* bulk 2H-MoS$_{2}$, nitrogen diffusing interstitially, q = 0, unpaired electrons: 1: DFT-r2SCAN (remark: this method missed its lab check) migration barrier (within the (0 0 1) plane) 2.23 eV
* rock-salt BaSe, selenium diffusing interstitially, path: the easiest: r2SCAN+rVV10 on a learned potential's paths migration barrier 0.01 eV
* orthorhombic Si$_{2}$N$_{2}$O, silver diffusing interstitially, q = +1: RPA+ on r2SCAN's orbitals (remark: this method missed its lab check) migration barrier (along [0 0 1]) 0.72 eV
* hexagonal La$_{2}$O$_{3}$, hydrogen diffusing interstitially, q = +1: DFT-r2SCAN (remark: this method missed its lab check) migration barrier (within the (0 0 1) plane) 0.45 eV
* fluorite-type CoSi$_{2}$, cobalt-vacancy-assisted migration of cobalt-site silver: DFT-r2SCAN migration barrier (in all three dimensions) 2.44 eV, top of the highest hop in which the guest moves 2.15 eV
* tetragonal SnO, aluminum diffusing interstitially, q = +1: DFT-r2SCAN (remark: r2SCAN's barrier changed by +0.39 eV from the smaller supercell to the larger, so it may not be converged in the cell's size) migration barrier (within the (0 0 1) plane) 1.90 eV
* VP$_{4}$ [C2/c, No. 15], phosphorus vacancy ($\mathrm{Vac_{P}}$) diffusion, path: the easiest: r2SCAN on a learned potential's paths migration barrier 0.65 eV
* zinc-blende ZnS, zinc-vacancy-assisted migration of zinc-site magnesium, q = -2: DFT-r2SCAN migration barrier (in all three dimensions) 1.32 eV, top of the highest hop in which the guest moves 0.69 eV
* hexagonal BN, zinc diffusing interstitially, q = 0: DFT-r2SCAN (remark: this method missed its lab check) migration barrier (within the (0 0 1) plane) 0.04 eV
* zinc-blende GaP, phosphorus-vacancy-assisted migration of phosphorus-site selenium, q = -2: DFT-r2SCAN migration barrier (in all three dimensions) 3.08 eV, top of the highest hop in which the guest moves 2.71 eV
* θ-Al$_{2}$O$_{3}$, chromium diffusing interstitially, q = +3, unpaired electrons: 3: DFT-r2SCAN (remark: r2SCAN's barrier changed by +0.47 eV from the smaller supercell to the larger, so it may not be converged in the cell's size; In r2SCAN a form with the displaced host atom further from the guest, or the host further rearranged, lies up to 0.2 eV below the lowest compact form) migration barrier (along [0 1 0]) 1.59 eV, upper bound on the migration barrier (in all three dimensions) 2.16 eV
* diamond-cubic C, chlorine diffusing interstitially, q = +1: RPA+ on r2SCAN's orbitals (remark: not checked against measurements) migration barrier (in all three dimensions) 0.87 eV